Simulation summary

| compound | space group | theory | remark | result |
|---|---|---|---|---|
| KTaO₃ | R3m | PET-OMat-S (machine-learned potential) | - | unit cell volume (hexagonal axes) 196.1 Å³; number of atoms in the cell 15; volume per atom 13.07 Å³ |
| Re₂SeMoO₁₂ | P4mm | PBEsol | - | unit cell volume (Z = 1) 227.7 Å³ |
| BeAg2SnTe4 | I-4 | HSE06 | - | unit cell volume 484.5 Å³; number of formula units Z 2; volume per atom 30.28 Å³ |
| NaBiTi₂O₆ | R3 | PBEsol | - | unit cell volume (hexagonal axes, Z = 3) 347.3 Å³ |
| Mg2Zn3Se4Te | R3m | r2SCAN | - | unit cell volume (hexagonal axes) 761.7 Å³; number of formula units Z 3 |
| Sr₂YNbO₆ | C2/m | r2SCAN | - | unit cell volume (Z = 2) 282.8 Å³ |
| Cs₂MoOBr₅ | I4mm | MACE-MPA-0 (machine-learned potential) | - | unit cell volume 652.5 Å³; number of formula units Z 2 |
| LiAgMn2Zr2S8 | Imm2 | PBEsol | not the ground state | unit cell volume 542.9 Å³; number of formula units Z 2 |
| FeNi₄GeTe₂ | R3m | r2SCAN | - | unit cell volume (hexagonal axes) 410.2 Å³; number of formula units Z 3 |
| Sc2GaN3 | P-3m1 | PET-OMAD-S (machine-learned potential) | - | unit cell volume (Z = 1) 63.33 Å³ |
| scrutinyite-type SnO₂ | - | HSE06 | - | unit cell volume 142.0 Å³; number of formula units Z 4 |
| Mn2SbTe | P-6m2 | r2SCAN | - | unit cell volume (Z = 1) 93.60 Å³ |